We ran r²SCAN+rVV10 on monoclinic Pb3(PO4)2 in C2/c and found that its field gradient Vzz (P) is 0.68 ×10²¹ V/m² and its field gradient's asymmetry (P) is 0.61. When orthorhombic Ba₂TaOS₃ in Immm, #71 is calculated with r2SCAN, the states at the Fermi level is 0.18 per eV per atom. We ran r²SCAN with HSE06 band edges on N_O in K2NiF4-type Ca₂SiO₄ (4c position, (x, y, z) = (0, 0.5, 0), growth chemical potentials minimizing the defect's E_form) and found that its formation energy with Fermi level in mid gap is 1.18 eV. When monoclinic YZr₄N₆ in C2/m, #12 is calculated with r2SCAN, the formation energy is -1.8 eV per atom. When β-VO(SO4) in Pnma is calculated with r²SCAN+U, the field gradient Vzz (V) is 1.31 ×10²¹ V/m², the field gradient's asymmetry (V) is 0.68, the quadrupole coupling size (V) is 1.65 MHz, the highest NQR line (V) is 0.336 MHz, the field gradient Vzz (S) is -1.42 ×10²¹ V/m² and the field gradient's asymmetry (S) is 0.97. When tetragonal In₂SbTe in P4/mmm, #123 is calculated with the Boltzmann equation for a metal (r²SCAN, scaled by Ziman's formula, with PBEsol's spin-orbit correction), the phonon-limited resistivity at 77 K by Ziman's formula is 4.81 μΩ cm. We ran PET-OMat-S (machine-learned potential) on FeNi7 in P-6m2 and found that its bulk modulus is 177 GPa. We ran PBEsol on the (100) surface of Hf4ZrN5 in I4/m and found that its surface energy is 2.2 J/m². When Fr2LiCmBr6 in Fm-3m is calculated with r²SCAN+rVV10, the highest NQR line (Br) is 34.3 MHz. We ran r2SCAN on monoclinic Pd₂Cu₅Au₅ in C2/m, #12 and found that its states at the Fermi level is 0.27 per eV per atom. We ran r2SCAN on tetragonal CaLa₃Si₈ in P4̄m2, #115 and found that its shear modulus is 43.5 GPa, its Young's modulus is 110 GPa, its Poisson ratio is 0.26, its density is 4.36 g/cm³, its hydrostatic bulk modulus is 73.8 GPa and its universal anisotropy index is 0.17. We ran r2SCAN on filled skutterudite BaRu₄As₁₂ (remark: metallic, and in good metals electrons carry most of the heat) and found that its bulk over shear modulus is 1.60, its longitudinal sound speed is 5.64 km/s, its transverse sound speed is 3.29 km/s, its mean sound speed is 3.65 km/s, its Debye temperature is 410 K and its minimum lattice thermal conductivity is 0.97 W/(m K). When trigonal Hf₂SnS₂Se₄ in P3m1, #156 is calculated with rVV10, the lowest optical phonon at the zone centre (negative if imaginary) is 17.55 cm⁻¹. When monoclinic PbZn₃Se₂Te₂ in Cm, #8 is calculated with PBEsol+D3(BJ), the calculated band gap is 0.8 eV. When amorphous Al39Si31Hf21Zr9 oxide is calculated with r²SCAN+rVV10 (remark: a learned potential made the glass; this method failed its lab check; its conductivities tend to be low), the Allen-Feldman thermal conductivity at 300 K is 0.866 W/(m K) and the thermal diffusivity at 300 K is 0.382 mm²/s. When triclinic C₁₆H₁₂F₃NO₂ in P1̄, #2 is calculated with r²SCAN+rVV10, the formation energy is -0.2 eV per atom. We ran r2SCAN on MgZnO2 in P3m1 and found that its lattice constant a is 3.261 Å, its lattice constant c is 5.128 Å, its density is 4.278 g/cm³, its mean distance to the nearest neighbour is 1.971 Å and its mean distance from Zn to its 4 nearest neighbours is 1.980 Å. When orthorhombic Ba₈Sr₂Zn in Immm, #71 is calculated with r2SCAN, the formation energy is 0.0 eV per atom. We ran r2SCAN on rhombohedral BaMg(CO₃)₂ in R3̄c, #167 and found that its electron mass (in the ab plane) is 1.2 m_e and its electron mass (along c) is 0.78 m_e. We ran r2SCAN on La2MgO4 in Cmce and found that its gap slope with pressure is -49.3 meV/GPa, its calculated gap slope with log volume is 6.21 eV, its calculated least direct gap slope with log volume is 6.21 eV and its hydrostatic bulk modulus is 126 GPa. When triclinic Ni₂₀B₈Cl in P1̄, #2 (spin polarization neglected) is calculated with r2SCAN, the volume is 10 Å³ per atom. We ran PET-MAD-S 1.6 (machine-learned potential) on BaAg2Br8 in I422 (+2% uniaxial strain along [110], other dimensions held) (remark: doubtful: it relaxed to a cell whose proportions differ from the given one's by over 8%) and found that its lowest optical phonon at the zone centre (negative if imaginary) is 20.23 cm⁻¹. When monoclinic Eu₃Al₂Ge₄ in C2/m, #12 is calculated with r2SCAN (remark: metallic, and in good metals electrons carry most of the heat), the bulk over shear modulus is 1.47, the longitudinal sound speed is 4.06 km/s, the transverse sound speed is 2.43 km/s, the mean sound speed is 2.68 km/s, the Debye temperature is 281 K and the minimum lattice thermal conductivity is 0.61 W/(m K). We ran r²SCAN+rVV10 on triclinic C₁₆H₁₂F₃NO₄S in P1̄, #2 and found that its formation energy is -0.4 eV per atom.